Calculated properties

Ba3(AsO4)As [R3m] by r2SCAN+rVV10 -> volume per atom 21.6 A^3/atom
α-MoB<sub>2</sub> [P6/mmm], P = 10 GPa by PBE -> lowest optical-branch frequency at the BZ center (negative for an imaginary mode) 306.6 cm⁻¹